Simulation summary

* Sc₂Co in C2/m, monoclinic: r2SCAN resistivity × MFP, worst axis 39.4 ×10⁻¹⁶ Ω m²
* Ni₃Sn₄ in R3̄m, rhombohedral: r2SCAN T_c (μ* = 0.10) 0.00 K, T_c (μ* = 0.16) 0.00 K
* TiFe₃ in Cmcm, orthorhombic: r2SCAN local magnetic moment on Ti -0.98 Bohr magnetons
* PuFePH in P4/nmm, tetragonal: r2SCAN energy above the ground-state hull 0.0 meV per atom, cohesive energy (E_coh) 4.22 eV atom⁻¹, ΔE_f with SOC -0.811 eV atom⁻¹
* FeGeF₆ in P1̄, triclinic: r²SCAN+U shifted to the HSE06 gap direct absorption onset at α = 1 μm⁻¹ 5.29 eV, calculated absorption threshold measured from the band-gap energy 1.72 eV, direct absorption onset at α = 10 μm⁻¹ 7.74 eV, direct absorption coefficient at 589 nm 0.00 per μm, η_max of an ideal 0.5 μm thick solar cell (direct transitions only) 0.0 %
* ScZnGa2 in R-3m: r2SCAN mean density of states in a window of roughly ±0.2 eV centred on E_F 0.326 states/eV per atom, average v_F 6.220 10⁵ m/s, orientationally averaged unscreened plasma frequency 4.580 eV, in-plane Drude plasma frequency 4.459 eV, intraband plasma energy for polarisation parallel to the c axis 4.814 eV, ⟨ρλ⟩ (orientational average) 16.74 10⁻¹⁶ Ω m²
* YI3 in R-3: r²SCAN+rVV10 heat capacity per unit mass at constant volume and 298 K 0.208 J/(g K)
* MnAl in Pm3̄m, cubic, +1.5% uniaxial strain along [111], other dimensions held: PBEsol mean nearest-neighbour distance 2.528 Å, shortest bond length from Al to its first coordination sphere 2.528 Å, first-shell Al bond distance (max.) 2.562 Å
* wurtzite BP, at 300 K: r2SCAN cubic anharmonicity of the forces at classical thermal amplitudes as a percentage of the harmonic term 10, 100 × τ_4ph⁻¹/τ_total⁻¹ for heat-carrying modes 2, wave-like tunneling share of κ_L in percent 0.00
* In₄Sb₃Bi in P4̄3m, cubic, +3% biaxial strain in the (001) plane: LDA+SOC wavenumber of the lowest-lying optical phonon at the Brillouin zone centre (negative if imaginary) 31.43 cm-1
* Ca2GaSnN in P21/m, neutral N vacancy, N-rich: r2SCAN formation enthalpy 1.9 eV
* CoPO3F·3H2O in P-1: r²SCAN+U+rVV10 electric field gradient V_zz at P 7.20 ×10²¹ V/m², asymmetry parameter η of the P EFG tensor 0.16, electric field gradient V_zz at F 16.6 ×10²¹ V/m², asymmetry parameter η of the F EFG tensor 0.03
* YSiTe₃ in P3̄1m, trigonal: HSE06 + spin-orbit coupling intrinsic a-axis conductivity normalised by the relaxation time τ at 600 K 7.6e-05 ×10¹⁸ per Ω m s, intrinsic a-axis conductivity normalised by the relaxation time τ at 900 K 0.0071 ×10¹⁸ per Ω m s, intrinsic c-axis conductivity per unit relaxation time (σ_c/τ) at T = 600 K 2.7e-05 ×10¹⁸ per Ω m s, intrinsic c-axis conductivity per unit relaxation time (σ_c/τ) at T = 900 K 0.0025 ×10¹⁸ per Ω m s
* CsK₂(O₂)₃ in P6/mmm, hexagonal: r2SCAN energy above the ground-state hull 49 meV per atom, cohesive energy (E_coh) 3.06 eV atom⁻¹, mass per unit volume 2.97 g/cm^3
* CdZn4S4Se in R3m: PET-OMAD-S (machine-learned potential) (remark: without LO-TO splitting) ω_max(Γ) 333 cm-1
* Li2Pt3B in P4332: SCAN formation enthalpy -0.7 eV atom⁻¹